DFT results

At the PBE level, trigonal ordered MgS$_{0.5}$Se$_{0.5}$ in #156 shows a cell volume V (4 atoms) of 99.60 Å³ and a volume per atom of 24.90 Å³.
At the PET-OMat-S+D3(BJ) (machine-learned potential) level, cubic SnOS in #198 shows a cell volume V (12 atoms) of 190.0 Å³.
According to r²SCAN+U, monoclinic MnCuP$_2$O$_7$ in #5 has a cell volume V of 246.0 Å³ and a number of formula units Z of 2.
According to rigid-ion Morse (force field), ilmenite SnMgO$_3$ has a cell volume V (hexagonal axes, 30 atoms) of 343.6 Å³.
At the AM05 level, hexagonal LiO shows a cell volume V of 65.36 Å³ and a number of atoms in the cell of 8.
According to r2SCAN, Ti3ZnO in Cmcm has a cell volume V of 267.8 Å³, a number of atoms in the cell of 20 and a volume per atom of 13.39 Å³.
According to PBE, monoclinic Mn$_6$Cs$_3$Te$_8$ in #5 has a cell volume V of 1239 Å³, a number of atoms in the cell of 34 and a volume per atom of 36.43 Å³.
According to r²SCAN+rVV10, monoclinic AlCuCl$_5$ in #15 has a cell volume V (Z = 4) of 681.2 Å³.
According to PBE, GeInScSe4 in I-4m2 has a cell volume V (Z = 2) of 350.0 Å³.
According to r2SCAN, monoclinic SnIn$_2$CdAs$_3$P in #8 has a cell volume V (16 atoms) of 443.3 Å³.
According to PET-OMat-S (machine-learned potential), Ru2Si in Pnma has a cell volume V (12 atoms) of 158.9 Å³.
According to r²SCAN+rVV10, CoMnO3 in R-3 has a cell volume V (hexagonal axes, Z = 6) of 281.4 Å³.
According to r²SCANh, Ca2BiO2(AsO4) in Cmc21 has a cell volume V of 585.2 Å³ and a number of formula units Z of 4.
According to PW91, cubic Sn in #221 has a cell volume V of 29.39 Å³ and a number of atoms in the cell of 1.
At the PBEsol level, orthorhombic Pd$_8$CuCo in #65 shows a cell volume V (20 atoms) of 278.2 Å³.
At the r2SCAN level, tetragonal Pa$_2$CeCaO$_8$ in #119 shows a cell volume V (24 atoms) of 313.4 Å³.